DFT results

r²SCAN with spin–orbit coupling run on tetragonal Ag2HgGeTe4 (I-4, tetragonal), p-type carriers (remark: The undoped crystal's own electrons and holes change the coefficient by 10 μV/K or more up to 10¹⁹ per cm³ at 300 K, up to 10¹⁹ at 600 K and up to 10²⁰ at 900 K, and the second set's often at heavier doping and lower temperature too. Those values, of which some even have their sign reversed, hang on the gap, and on giving electrons and holes the same relaxation time. r2SCAN usually makes a gap too narrow. HSE06 gives these bands a gap of 0.33 eV) finished: S (900 K, doping 1e+18 cm⁻³) = -43 uV/K, S (900 K, doping 1e+19 cm⁻³) = 9 uV/K, S (900 K, doping 1e+20 cm⁻³) = 189 uV/K, S (900 K, doping 1e+21 cm⁻³) = 92 uV/K
r²SCAN run on pyrochlore Y2Ge2O7 (Fd-3m), Y 3d core level, reference: yttrium, in space group 194 finished: VBM-referenced binding energy (BE) = 154.99 eV, core-level shift (CLS) = -0.81 eV, initial-state core-level shift = -3.21 eV, final-state contribution to the CLS = 2.40 eV
GGA-PBEsol run on triclinic KScIn2I5Cl (P1, triclinic) finished: lowest zone-centre optic mode frequency (negative when imaginary) = 31.18 cm^-1, orientationally averaged electronic relative permittivity ε_r,∞ = 4.987, direction-averaged n(0) = 2.233
r²SCAN run on monoclinic YAlSe2Cl2 (P2/c, monoclinic) finished: ΔH_f = -1.87 eV atom⁻¹
r²SCAN+U+rVV10 run on monoclinic BaCa2MnCl8 (P2/m, monoclinic) finished: E above hull = 68 meV per atom, theoretical density = 2.74 g/cm³
r²SCAN run on orthorhombic Sc2MgIr2 (Immm, orthorhombic) finished: elastic constant C44 = 27.4 GPa, elastic constant C55 = 45.8 GPa, elastic constant C66 = 4.3 GPa
r²SCAN+rVV10 run on rhombohedral Bi2CuUS6 (R3, rhombohedral) finished: V_zz at the Cu nucleus = 7.65 ×10²¹ V/m², Cu quadrupolar asymmetry parameter η_Q = 0.00, magnitude of C_Q(Cu) = 40.7 MHz, Cu NQR frequency ν_NQR (highest line) = 20.4 MHz
a learned potential run on non-crystalline GaSiS (atomic ratio Ga:Si:S = 13:16:71) finished: mass per unit volume = 2.138 g/cm³, atomic density = 35.451 atoms/nm³, average CN = 2.633
HSE run on cubic Sc2O3 (Ia-3, cubic), Zr-for-Sc substitution paired with a Zr-for-Sc substitution finished: defect magnetic moment μ in the q = +2 state = 0 μ_B, defect magnetic moment μ in the q = 0 state = 0 μ_B, defect magnetic moment μ in the q = -1 state = 1 μ_B, defect magnetic moment μ in the q = -2 state = 0 μ_B
r²SCAN+rVV10 with HSE06 band edges run on ZrSe3(001)/ZnO(11-20) finished: valence-band edge of ZrSe3 above that of ZnO = 0.72 eV, conduction-band edge of ZrSe3 above that of ZnO = -0.85 eV
r²SCAN+rVV10 run on rhombohedral graphite (C), at a pressure of 2 GPa finished: unit-cell parameter a = 2.454 Å, unit-cell parameter c = 9.595 Å, theoretical density = 2.392 g/cm³, average nearest-neighbor distance = 1.417 Å, minimum first-shell distance around C = 1.417 Å, longest C bond length in the first coordination shell = 1.417 Å; vs lab value: C (3R graphite, R-3m) at ambient pressure: a = 2.46 Å; C (phase not stated) at ambient pressure: density 2266 kg/m³, or 2.266 g/cm³
r²SCAN+U run on tetragonal FeRu2O6 (P42/mnm, tetragonal) finished: elastic constant C11 = 276 GPa, elastic constant C12 = 206 GPa, elastic constant C13 = 181 GPa, elastic constant C33 = 420 GPa, elastic constant C44 = 118 GPa, elastic constant C66 = 207 GPa
r²SCAN+rVV10 run on triclinic C10H12ClNO3S (P-1, triclinic) finished: magnitude of C_Q(S) = 9.27 MHz, S NQR frequency ν_NQR (highest line) = 4.64 MHz, V_zz at the Cl nucleus = 36.2 ×10²¹ V/m², Cl quadrupolar asymmetry parameter η_Q = 0.15, magnitude of C_Q(Cl) = 71.5 MHz, Cl NQR frequency ν_NQR (highest line) = 35.9 MHz
r²SCAN+rVV10 and r²SCAN run on orthorhombic ScInTe3 (Cmc21, orthorhombic) finished: strongest infrared line wavenumber = 175 cm^-1, IR intensity of the most intense mode = 538 km/mol, infrared intensity sum = 1510 km/mol, wavenumber of the highest-lying longitudinal polar phonon = 241 cm^-1
r²SCAN run on trigonal Ba2RhC2 (P-3m1, trigonal) finished: elastic shear modulus = 13.9 GPa, Young's modulus E = 38.7 GPa, Poisson coefficient = 0.40, theoretical density = 5.66 g/cm³, incompressibility K = 55.2 GPa, universal anisotropy index A^U = 57
r²SCAN+U+rVV10 run on orthorhombic Pb3MnCl8 (C222, orthorhombic) finished: effective density of states in the valence band at room temperature = 1.4e+19 cm⁻³, energy separation to the next valence band of the same spin = 0.36 eV, energy spacing ΔE between the α- and β-spin valence-band tops = 0.09 eV
r²SCAN run on tetragonal Mg14CrVO16 (P4/mmm, tetragonal) finished: magnetic transition temperature from mean-field theory (MFT) = 216 K, Curie-Weiss temperature θ_CW = -165 K, width of the magnon spectrum = 38 meV, maximum spin-wave velocity = 15 km s⁻¹
HSE run on rhombohedral Mn3V3Se8 (R-3m, rhombohedral) finished: calculated energy gap for one spin direction = 2.47 eV
r²SCAN run on Ba3Pt2Ag4 (C2/m) finished: unscreened Drude ħω_p = 3.30 eV, lowest principal unscreened plasma frequency = 2.36 eV, lowest volume plasmon energy E_p = 19.58 eV, solar absorptance of an opaque sample = 53 %, visible light transmittance of a 10 nm film = 39 %, width of the hyperbolic region = 0.00 eV
r²SCAN+rVV10 run on Na3Dy2AcTe6 (C2/m) finished: electron band mass = 0.47 m₀
r²SCAN run on tetragonal LaCo2Ga2B (P4/mmm, tetragonal) finished: magnitude of C_Q(Co) = 28.0 MHz, Co NQR frequency ν_NQR (highest line) = 5.36 MHz, V_zz at the Ga nucleus = 1.82 ×10²¹ V/m², Ga quadrupolar asymmetry parameter η_Q = 0.00, magnitude of C_Q(Ga) = 7.51 MHz, Ga NQR frequency ν_NQR (highest line) = 3.76 MHz
r²SCAN+rVV10 run on LaSn2Sb (P4/mmm) finished: ΔH_f = -0.64 eV atom⁻¹
HSE06+BSE run on triclinic LiCaBO3 (P-1, triclinic) finished: E_b (lowest direct exciton) = 0.954 eV, 589 nm refractive index with excitonic contributions included = 1.745
HSE run on tetragonal Cs2PbCdO4 (I-4, tetragonal) finished: calculated smallest valence-to-conduction band separation at the same k-point = 2.33 eV, calculated fundamental gap including spin–orbit effects = 2.35 eV, calculated minimum direct band gap with spin-orbit coupling = 2.35 eV
r²SCAN+rVV10 run on monoclinic Cr2USe6 (C2/m, monoclinic) finished: E above hull = 96 meV per atom, atomization energy per atom = 4.21 eV atom⁻¹, theoretical density = 6.33 g/cm³, formation energy with SOC = -0.927 eV atom⁻¹
r²SCAN run on tetragonal SrNb5O8 (P4/m, tetragonal) finished: mean phonon frequency = 332 cm^-1, Debye temperature from the mean lattice vibrational frequency = 636 K, maximum phonon gap width Δω_max = 25 cm^-1, zero-point vibrational energy = 61.7 meV per atom, specific heat capacity at constant volume c_V (T = 298 K) = 0.406 J/(g K)
r²SCAN shifted to the HSE06 gap run on monoclinic KTl2F8 (C2/m, monoclinic) finished: long-wavelength limit of the optical refractive index n_∞ = 1.68, ion-clamped dielectric constant = 2.83, n(589 nm) = 1.73, long-wavelength Δn = 0.220, optical birefringence at 589 nm = 0.272, Abbe number V_d = 17
r²SCAN run on orthorhombic Y2Ni2Sn3 (Cmcm, orthorhombic) finished: Sn 5p orbital occupancy per atom = 2.9, centre of gravity of the occupied Sn 5p states with respect to the Fermi energy = -2.84 eV
r²SCAN run on monoclinic Gd(OH)2Cl (P21/m, monoclinic) (remark: without LO-TO splitting) finished: highest-frequency Γ mode without LO–TO splitting = 3744 cm^-1
r²SCAN run on Co2RhS4 (Imma) finished: calculated electronic band gap = 0.40 eV
r²SCAN with spin–orbit coupling run on cubic Y3Co4Si4 (I-43m, cubic) finished: orbital moment of Co for a-axis magnetisation = 0.024 μ_B
r²SCAN run on TbAsO4 (I41/amd) finished: ΔE(VB1–VB2) = 0.00 eV